Calculations on Mn2CoSn [F-43m, No. 216] (biaxially strained by +2% in the (111) plane) with DFT-PBEsol (remark: doubtful) yield a density of electronic states g(E) within roughly 0.2 eV on either side of the Fermi level of 1.073 states/eV per atom, a mean magnitude of the group velocity on the Fermi surface of 1.093 10⁵ m/s, a spin polarisation near the Fermi level of 74.78 %, a maximum spin magnetic moment on a single atom of 3.039 μB, a strain energy of 9.955 meV atom⁻¹ and an average of the two in-plane principal stresses (tension taken as positive) of 6.172 GPa.

Calculations on C14H10CdN6S2 [P-1, No. 2] with r2SCAN+rVV10 yield a convex hull distance ΔE_hull of 279 meV atom⁻¹, a cohesive energy (E_coh) of 5.01 eV per atom and a ρ of 1.93 g/cm3.

With r2SCAN+rVV10, we obtain for C4H3BrO4 [P-1] an electron effective mass m* of 7.50 m_0.

With DFT (r2SCAN), we obtain for Sr2CaReO6 [P21/c] a mean Bader charge on strontium atoms of 1.63 e, a mean Bader charge on calcium atoms of 1.56 e, a mean Bader charge on rhenium atoms of 2.85 e and a mean Bader charge on oxygen atoms of -1.28 e.

With DFT (r2SCAN), we obtain for Li6NIBr2 [C2/m, No. 12] a formation enthalpy of -1.16 eV per atom.

Calculations on Ga_Zn in LiNbO3-type ZnGeO3 [R3c, No. 161] (1 out of 8) with MACE-MPA-0 (machine-learned potential) yield a substitution energy E_sub of -0.91 eV.

With r2SCAN+rVV10 with HSE06 band edges, we obtain for single-layer GaSe contacted by Mg(10-10) (remark: this method failed a lab check: a barrier's change between two contacts, against spectra) an electron injection barrier of 0.448 eV and a hole injection barrier of 2.54 eV.

With HISS, we obtain for FeSnPb [Ima2, No. 46] (spin polarization neglected) a calculated band-gap energy of 0.00 eV.

With r2SCAN+rVV10, we obtain for C18H12N2O2Pt [P21/c] a magnitude of e²qQ/h at the O site of 7.99 MHz and a highest zero-field quadrupole resonance frequency of the O nuclei of 2.36 MHz.

With PET-OMAD-S (machine-learned potential), we obtain for HfTaN [Cmmm, No. 65] a lowest zone-center optical phonon frequency (negative if imaginary) of 46.07 1/cm.

Calculations on Rb3Ho3ThTe8 [R-3m, No. 166] with r2SCAN+rVV10 yield an electron effective mass m* of 0.70 m_0.

With DFT-PBEsol, we obtain for NiAuAg2 [R3m, No. 160] an average volume per atom of 15.2 A^3/atom.

With LC-ωPBE, we obtain for Cu6SnMoS8 [F-43m] (at 2 GPa) a calculated direct band gap of 6.759 eV.

With r2SCAN with HSE06 band edges, we obtain for Cr_Ga in Y4Ga2O9 [P21/c, No. 14] (4e position (0.45, 0.17, 0.12), grown under conditions most conducive to this defect) a defect formation energy ΔHD,q (q = -3, EF = EV) of 14.96 eV.

With r2SCAN+rVV10 with HSE06 band edges, we obtain for MoTeSe on WSeS a conduction band lineup (MoTeSe measured from WSeS) of -0.189 eV.

Calculations on Au_i in Au2(Se2O5)(SeO3)2 [C2/c, No. 15] with r2SCAN with HSE06 band edges (remark: further charges may be stable) yield an E(3+/2+) - E_VBM of 0.42 eV, an E_CBM - E(3+/2+) of 2.56 eV, an E(2+/+) - E_VBM of 0.75 eV and an E_CBM - E(2+/+) of 2.23 eV.

With r2SCAN+rVV10, we obtain for Ba2Au5Bi3 [Ibam] a mean Bader atomic volume of barium of 27.7 Å^3, a mean Bader atomic volume of gold of 26.7 Å^3 and a mean Bader atomic volume of bismuth of 27.8 Å^3.

With r2SCAN+rVV10 with HSE06 band edges, we obtain for Li_Zn in ZnIn2Se2S2 [P1, No. 1] (growth conditions giving the lowest defect formation energy) (remark: further charges may be stable) a formation energy ΔEf with the Fermi level at the center of the bandgap of 0.60 eV.

Calculations on RbHg2I [Cmcm] with r2SCAN+rVV10 yield a m*_DOS (electrons) of 1.7 m_0, a conduction band effective density of states Nc at 300 K of 5.7e+19 per cm³, an energy distance from the lowest conduction band to the next of 0.40 eV, a mh of 0.40 m_0, a valence band DOS mass of 2.9 m_0 and a NV (300 K) of 1.2e+20 per cm³.

Calculations on A15 V3Ir (under uniaxial strain of -1.5% in the [001] direction) with SevenNet-0 (machine-learned potential) yield a lowest zone-center optical phonon frequency (negative if imaginary) of 91.41 1/cm.

Calculations on Eu(OH)Br·2H2O [P4/nmm, No. 129] with r2SCAN+rVV10 shifted to the HSE06 gap yield a direct absorption onset at α = 1 μm⁻¹ of 3.92 eV, a calculated optical absorption onset relative to Eg of 0.55 eV, a direct absorption onset at α = 10 μm⁻¹ of 4.50 eV, a direct optical absorption coefficient α at λ = 589 nm of 0.00 per μm and a photovoltaic efficiency limit of a 0.5 μm film from direct optical transitions of 0.2 %.

Calculations on the (061) surface of Nb3Be2B4 [Cmmm] with DFT (r2SCAN) yield a work function φ of 4.50 eV.

With EAM (force field), we obtain for PdCu2Au2 [C2/m, No. 12] an incompressibility of 148 GPa.

Calculations on the (001) surface of NbS2F2 [P-1] (ending in S over SF2, from the bulk band edges) with hybrid DFT (HSE06) yield a surface electron affinity χ of 3.46 eV.